First-principles data

r2SCAN predicts that rhombohedral Cu₄ZrMg₃ (R3̄m, rhombohedral) has a volume of the conventional unit cell (hexagonal axes, Z = 3) of 378.0 Å³ and a volume per atom of 15.75 Å³.
PBEsol gives SiO2 (Ima2) a volume of the conventional unit cell (Z = 8) of 437.0 Å³ and a volume per atom of 18.21 Å³.
HSE06+D3(BJ) gives monoclinic Ge₂Te₃Se (Cm, monoclinic) a volume of the conventional unit cell of 370.4 Å³ and a number of formula units Z of 2.
r2SCAN gives monoclinic Pt₄Zn₅Mg₃O₁₆ (Cm, monoclinic) a volume of the conventional unit cell of 1240 Å³, a number of formula units Z of 4 and a volume per atom of 11.07 Å³.
r2SCAN+rVV10 gives monoclinic WZr₂Se₇ (Pm, monoclinic) a volume of the conventional unit cell (Z = 8) of 1789 Å³.
r2SCAN predicts that Mn6NiBi2 (P-62m) has a volume of the conventional unit cell (9 atoms) of 168.3 Å³.
r2SCAN predicts that trigonal SnGeO₃ (P3̄1m, trigonal) has a volume of the conventional unit cell (10 atoms) of 209.0 Å³.
r2SCAN predicts that tetragonal SnNiFe₂ (P4/mmm, tetragonal) has a volume of the conventional unit cell of 54.50 Å³ and a number of formula units Z of 1.
rev-vdW-DF2 gives CaTiO3 (P4mm) a volume of the conventional unit cell of 59.07 Å³ and a number of formula units Z of 1.
LDA gives rhombohedral SnPb₄S₄Te (R3m, rhombohedral) a volume of the conventional unit cell (hexagonal axes) of 767.4 Å³, a number of formula units Z of 3 and a volume per atom of 25.58 Å³.
PBEsol gives tetragonal IrMoWO₉ (P4mm, tetragonal) a volume of the conventional unit cell (Z = 1) of 162.4 Å³.
HSE06 predicts that trigonal Rh₂Al₃ (P3̄m1, trigonal) has a volume of the conventional unit cell (5 atoms) of 75.82 Å³ and a volume per atom of 15.16 Å³.